DFT results

* antiperovskite Ba$_3$SnO, conduction-band electrons: HSE06 + SOC 300 K Seebeck coefficient when doped to 1e+18 carriers per cubic centimeter -24 μV K⁻¹, 300 K Seebeck coefficient when doped to 1e+19 carriers per cubic centimeter -132 μV K⁻¹, 300 K Seebeck coefficient when doped to 1e+20 carriers per cubic centimeter -70 μV K⁻¹, 300 K Seebeck coefficient when doped to 1e+21 carriers per cubic centimeter -35 μV K⁻¹
* Mg2Pd4Ga3 (space group C2/m): DFT-r2SCAN average volume per atom 15.6 A^3/atom
* hexagonal Ba$_2$Ag$_2$SnAs (space group P$\bar{6}$m2): MACE-MPA-0 (machine-learned potential) B$_0$ 33 GPa
* tetragonal CePa$_8$ (space group I4/mmm): DFT-r2SCAN d$_{NN}$(Pa–Pa) 3.27 Å, minimum cerium–protactinium bond distance d$_{min}$ 3.30 Å
* monoclinic B$_4$C (space group Cm): DFT-r2SCAN hole Fröhlich coupling constant 0.19, electron Fröhlich coupling constant 0.24
* tetragonal Np$_2$Rh$_2$In (space group P4/mbm): DFT-HSE06 magnetization M 1.37 Bohr magnetons per atom
* silicon boron zirconium oxynitride glass (Si$_{0.85}$B$_{0.08}$Zr$_{0.07}$O$_{1.042}$N$_{0.612}$): DFT-r2SCAN (remark: a learned potential made the glass) static relative permittivity ε$_r$ 5.998
* trigonal CsCu$_2$NiCl$_8$ (space group P$\bar{3}$): r2SCAN+U+rVV10 magnetization M 0.08 Bohr magnetons per atom
* monoclinic CuNi$_5$B$_6$ (space group Cm): PET-OMat-S (machine-learned potential) enthalpy of formation 0.00 eV per atom
* orthorhombic TaPt$_2$ (space group Immm), +2.4% shear strain between [100] and [010]: PET-MAD-S 1.6 (machine-learned potential) softest optical mode frequency at q = 0 (negative if unstable) 100.4 cm-1
* CuLi2RbSe2 (space group I4mm): DFT-PBEsol softest optical mode frequency at q = 0 (negative if unstable) 12.46 cm-1, average high-frequency dielectric constant 4.520, absorption edge at α = 10 μm⁻¹ 3.018 eV, reflectivity at 589 nm 17.81 %, index of refraction at 589 nm 2.461, absorption index k at 589 nm 0.000
* trigonal RbMgRuCl$_6$ (space group P312): DFT-HSE06 calculated band gap E$_g$ 2.18 eV
* orthorhombic Cs$_2$Ni$_3$S$_4$ (space group Fmmm): DFT-r2SCAN minimum nickel–sulfur bond distance d$_{min}$ 2.20 Å, minimum cesium–sulfur bond distance d$_{min}$ 3.49 Å
* Ca2GdMoO6 (space group P21/c): r2SCAN+U EFG tensor eigenvalue V$_{zz}$ for Ca -3.19 ×10²¹ V/m², quadrupole asymmetry parameter for calcium 0.70, unsigned quadrupole coupling constant (QCC) of Ca 3.15 MHz, highest ν$_{NQR}$(Ca) 0.639 MHz, EFG tensor eigenvalue V$_{zz}$ for Gd 9.60 ×10²¹ V/m², quadrupole asymmetry parameter for gadolinium 0.98
* tetragonal Nb$_5$Mo$_3$ (space group P4/mmm): DFT-r2SCAN width of the hyperbolic frequency range 0.00 eV, average interband ε₂ between 800 and 2500 nm 38
* cubic K$_3$P$_6$N$_{11}$ (space group P4$_1$32), substitutional C impurity at the N site, site 8c at 0.2 0.2 0.2: r2SCAN with HSE06 band edges zero-phonon line for electron capture in charge state 0 3.38 eV, Franck-Condon shift d$_{FC}$ for capture of an electron by a center of charge 0 0.99 eV, average phonon energy for electron capture in charge state 0 97 meV, lower-bound Huang-Rhys factor for capture of an electron by the defect with charge 0 10.2, classical energy barrier to non-radiative electron capture by the defect in charge state 0 1.44 eV, luminescence band maximum for radiative capture of an electron by the defect with charge 0 2.39 eV
* rhombohedral Pd$_2$Te$_3$ (space group R$\bar{3}$c): r2SCAN+rVV10 free-carrier plasma frequency 3.84 eV, rms electron group velocity at E$_F$ 5.36 ×10⁵ m/s, product of resistivity and mean free path 19.1 ×10⁻¹⁶ Ω m², lowest Drude plasma frequency 3.70 eV, Drude plasma energy (maximum over directions) 4.10 eV, best-axis ρλ 18.2 ×10⁻¹⁶ Ω m²
* tetragonal Gd$_2$CoGa$_8$ (space group P4/mmm): DFT-r2SCAN (remark: metallic, and in good metals electrons carry most of the heat) B/G ratio 1.53, longitudinal sound velocity 4.49 km s⁻¹, transverse sound velocity 2.66 km s⁻¹, average acoustic velocity 2.94 km s⁻¹, Debye temperature 335 K, glass limit of κ$_{lat}$ 0.80 W m-1 K-1
* monoclinic Tl$_2$NiPu$_3$O$_{12}$ (space group C2/m): DFT-r2SCAN electron effective mass m$_n$* (density of states) 2.3 m_0, effective density of states in the conduction band at room temperature 8.5e+19 cm^-3, energy separation to the next conduction band of the same spin 0.05 eV, energy separation to the opposite-spin conduction band minimum 0.34 eV, effective mass of a hole (m*$_h$) 3.8 m_0, m$_{dh}$* 2.7 m_0
* hexagonal AlBC (space group P$\bar{6}$m2): DFT-HSE06 calculated band gap E$_g$ 0.00 eV
* SnGe3Si6 (space group I-4m2), -3% uniaxial strain along [110], other dimensions held: GFN1-xTB (tight binding) (remark: doubtful: the gap is so narrow that the bands may be crossed or inverted) calculated minimum direct energy gap 0.032 eV
* monoclinic La$_2$AgPtO$_6$ (space group C2/m): r2SCAN + SOC orbital moment μ$_L$ of Ag for spins parallel to [0 1 −0.03] 0.018 μB, orbital moment μ$_L$ of Ag for spins parallel to [−0.50 0.03 1] 0.039 μB
* K2Pu2F7 (space group Cmmm): DFT-r2SCAN DOS at the Fermi level (SOC included) 0.64 per eV per atom
* orthorhombic YZr$_2$F$_{11}$ (space group Ibam): DFT-r2SCAN energy above hull (E$_{hull}$) 9 meV/atom, atomization energy per atom 5.96 eV per atom, mass density 3.92 g/cm^3
* hexagonal Nb$_6$CoSn$_2$ (space group P$\bar{6}$2m): DFT-r2SCAN Nb 4d electron count per atom (filled states) 4.3, centroid of the occupied Nb 4d PDOS (E$_F$ = 0) -2.06 eV, Co 3d electron count per atom (filled states) 7.7, centroid of the occupied Co 3d PDOS (E$_F$ = 0) -2.52 eV, Sn 5s electron count per atom (filled states) 1.2, centroid of the occupied Sn 5s PDOS (E$_F$ = 0) -8.37 eV
* Nb14FeIr (space group P4/mmm): DFT-r2SCAN worst-axis ρ$_{0λ}$ 8.37 ×10⁻¹⁶ Ω m², transport spin polarisation -14 %
* tetragonal Sr$_{24}$Ti$_7$GeO$_{40}$ (space group I$\bar{4}$m2): r2SCANh average volume per atom 15.0 A^3/atom
* tetragonal InMo$_4$O$_6$ (space group P4/mbm): r2SCAN+U density of states at the Fermi level 0.14 per eV per atom
* orthorhombic LaY$_2$Mg$_3$Ir$_2$Pd (space group Amm2): DFT-r2SCAN (remark: metallic, and in good metals electrons carry most of the heat) B/G ratio 2.69, longitudinal sound velocity 4.12 km s⁻¹, transverse sound velocity 2.05 km s⁻¹, average acoustic velocity 2.31 km s⁻¹, Debye temperature 247 K, glass limit of κ$_{lat}$ 0.59 W m-1 K-1
* monoclinic RbAgInBr$_6$ (space group C2): DFT-HSE06 max abs(m) in Ag atomic spheres 0.33 μB, max abs(m) in Br atomic spheres 0.14 μB
* film of cubic Fe (100) on rock-salt NaI (100): r2SCAN+rVV10 shortest interfacial contact distance 3.09 Å, dipole-induced potential shift at the interface 0.88 eV
* Bi24WSb7Te48 (space group Cm): r2SCAN+rVV10 (remark: the magnetic order is undecided) largest atomic magnetic moment 1.77 μB, magnetization 0.01 T, E(lowest non-FM order) − E(FM) 0.0 meV per magnetic atom